crystal & symmetry & case & theory & result \\
\hline
Pt4Cu3 & R3 & - & SevenNet-0 (machine-learned potential) & minimum optical phonon frequency ω_min at the Γ point (imaginary modes negative) 68.41 cm^-1 \\
Sc2MoAl3 & R-3m & - & PET-OMat-S (machine-learned potential) & minimum optical phonon frequency ω_min at the Γ point (imaginary modes negative) 118.9 cm^-1 \\
TaNb2Mo2Rh & I4mm, No. 107 & - & DFT-PBEsol & minimum optical phonon frequency ω_min at the Γ point (imaginary modes negative) 72.97 cm^-1 \\
Na2MnSnCl6 & R3, No. 146 & - & hybrid DFT (HSE06) & minimum optical phonon frequency ω_min at the Γ point (imaginary modes negative) 71.95 cm^-1 \\
ZrTiTa4Mo6 & C2/m, No. 12 & at 7.5 GPa & DFT (r2SCAN) & minimum optical phonon frequency ω_min at the Γ point (imaginary modes negative) 110.9 cm^-1 \\
InS & R-3m, No. 166 & -2% biaxial strain in the (0001) plane & rev-vdW-DF2 & minimum optical phonon frequency ω_min at the Γ point (imaginary modes negative) 45.42 cm^-1 \\
Sr2CN2BrI & Cm, No. 8 & - & DFT (r2SCAN) & minimum optical phonon frequency ω_min at the Γ point (imaginary modes negative) 58.91 cm^-1; mean clamped-ion dielectric constant 3.231; zero-frequency electronic refractive index (directional average) 1.798 \\
ZnS & R3m, No. 160 & +4.5% biaxial strain in the (0001) plane, other dimensions held & DFT-PBEsol & minimum optical phonon frequency ω_min at the Γ point (imaginary modes negative) 57.89 cm^-1 \\
Sr2K2NiO2S2 & I4/mmm & on the lattice of Sr2K2NiO2Se2 & DFT (r2SCAN) & minimum optical phonon frequency ω_min at the Γ point (imaginary modes negative) -67.84 cm^-1 \\
Rh2CuGe & P4/mmm, No. 123 & - & DFT-PBEsol & minimum optical phonon frequency ω_min at the Γ point (imaginary modes negative) 80.20 cm^-1 \\
Al5Ni & P4/mmm, No. 123 & - & PET-OMat-S (machine-learned potential) & minimum optical phonon frequency ω_min at the Γ point (imaginary modes negative) 51.82 cm^-1 \\
YHBr2 & P63/mmc & -2.4% biaxial strain in the (0001) plane & r²SCAN+D3(BJ) & minimum optical phonon frequency ω_min at the Γ point (imaginary modes negative) 18.06 cm^-1 \\
TiSnO & P3m1 & on the lattice of HfSnO & rVV10 & minimum optical phonon frequency ω_min at the Γ point (imaginary modes negative) 47.95 cm^-1 \\
Cu2MgSiSe2Te2 & Fmm2, No. 42 & - & hybrid DFT (HSE06) & minimum optical phonon frequency ω_min at the Γ point (imaginary modes negative) 52.97 cm^-1 \\
Ag4SnSb & P4mm, No. 99 & - & DFT-PBEsol & minimum optical phonon frequency ω_min at the Γ point (imaginary modes negative) 49.35 cm^-1; ρph(300 K) in the ab plane 11.67 uOhm cm; phonon-limited electrical resistivity ρc at 300 K 16.95 uOhm cm; total EPC strength λ 0.400; conduction-electron mean free path at 300 K 10.81 nm \\
RhSi2 & Fm-3m & - & DFT-PBEsol & minimum optical phonon frequency ω_min at the Γ point (imaginary modes negative) 275.6 cm^-1 \\
Sc2Ni2Ge & Immm, No. 71 & - & DFT-PBEsol & minimum optical phonon frequency ω_min at the Γ point (imaginary modes negative) 113.9 cm^-1 \\
LiAg4H5 & I4/m, No. 87 & on the lattice of LiAg4F5 & DFT (r2SCAN) & minimum optical phonon frequency ω_min at the Γ point (imaginary modes negative) -600.9 cm^-1 \\
TiMo4AlC2 & P-6m2, No. 187 & - & hybrid DFT (HSE06) & minimum optical phonon frequency ω_min at the Γ point (imaginary modes negative) 52.02 cm^-1 \\
MgZn4SeTe4 & Imm2 & on the lattice of CdZn4SeTe4 & DFT-PBEsol & minimum optical phonon frequency ω_min at the Γ point (imaginary modes negative) 40.28 cm^-1 \\
CoSb2-type IrN2 & - & -0.75% uniaxial strain along [100] & PET-OMat-S (machine-learned potential) & minimum optical phonon frequency ω_min at the Γ point (imaginary modes negative) 174.0 cm^-1 \\
ordered NiTe0.25S0.75 & Pm, No. 6 & -0.75% uniaxial strain along [100] & rVV10 & minimum optical phonon frequency ω_min at the Γ point (imaginary modes negative) 69.21 cm^-1 \\
RhPt5 & C2/m, No. 12 & +1.2% uniaxial strain along [100] & hybrid DFT (HSE06) & minimum optical phonon frequency ω_min at the Γ point (imaginary modes negative) 76.91 cm^-1 \\
Pt2AgAu5 & I4/mmm, No. 139 & -1% uniaxial strain along [110] & PET-OMAD-S (machine-learned potential) & minimum optical phonon frequency ω_min at the Γ point (imaginary modes negative) 66.54 cm^-1 \\